DFT results

ordered NiGe0.5Si0.5 (P2_1/m, no. 11), (001) in-plane biaxial strain of +2% / r²SCAN / volume 13 Å³ per atom
sodium orthotitanate (Na4TiO4) (P-1, no. 2), 600 K / r²SCAN / cubic forces at classical thermal displacements percent of harmonic 26 / four phonon percent of heat carrying phonons scattering 15 / tunnelling percent of conductivity 34
wurtzite boron monoarsenide, holes / HSE06 with spin–orbit coupling / highest power factor over relaxation time (300 K) 3.8 ×10¹⁰ W/(m K² s) / highest power factor over relaxation time (600 K) 13 ×10¹⁰ W/(m K² s) / highest power factor over relaxation time (900 K) 26 ×10¹⁰ W/(m K² s)
Cs2Te2 (Pbam, no. 55) / r2SCAN+rVV10 / bulk over shear modulus 1.56 / longitudinal sound speed 2.43 km/s / transverse sound speed 1.43 km/s / mean sound speed 1.58 km/s / Debye temperature 134 K / minimum lattice thermal conductivity 0.24 W/(m K)
TlWAsO6 (Ima2) / r²SCAN / distance to the next valence band 0.00 eV
Hf3PdCoSi4 (Cm, no. 8) / LDA / calculated band gap 0.0 eV
RuNi5 (Pmmn), (010) surface, 11.2 Å film / r2SCAN+rVV10 / net moment 0.9 μB per atom
C14 YOs2 (P63/mmc), (0001) surface, ending in half a plane of Os over Y / r²SCAN / surface energy 2.2 J/m²
titanium(III) phosphide (TiP) (R3m, no. 160) / HSE / calculated band gap 0.0 eV
Sn2SrRb2S4 (C2/m, no. 12) / r2SCAN+rVV10 shifted to the HSE06 gap / refractive index at long wavelengths 2.54 / electronic permittivity 6.47 / refractive index at 589 nm 3.01 / birefringence at long wavelengths 0.533 / birefringence at 589 nm 1.884 / onset of direct absorption at 1 per μm 1.51 eV
ScTaO4 (Pnc2), electrons / HSE06 with spin–orbit coupling / Seebeck coefficient at 900 K (doping 1e+18 per cm³) -744 μV/K / Seebeck coefficient at 900 K (doping 1e+19 per cm³) -546 μV/K / Seebeck coefficient at 900 K (doping 1e+20 per cm³) -351 μV/K / Seebeck coefficient at 900 K (doping 1e+21 per cm³) -173 μV/K
dimagnesium plumbide (Mg2Pb) (Fm-3m, no. 225) / r2SCANh / Debye temperature 280 K [experiment: Debye temperature 244 K]
RhMnHf2 (P4/mmm, no. 123) / r²SCAN / nearest neighbours (Hf–Mn) 2.77 Å / nearest neighbours (Hf–Rh) 2.77 Å
FeLaF6 (Fm-3m, no. 225) / r2SCAN+U / mean electron mass 31.00 electron masses
RuRb3OF5 (I4mm, no. 107) / r²SCAN / electron mass (in the ab plane) 19 m_e
Ru2O3 (Immm) / GFN1-xTB (tight binding) / shear modulus (Hill average) 30.15 GPa / Young's modulus (Hill average) 83.35 GPa / Poisson's ratio (Hill average) 0.382 / longitudinal speed of sound in a polycrystal 4.773 km/s / transverse speed of sound in a polycrystal 2.083 km/s / elastic Debye temperature 306.3 K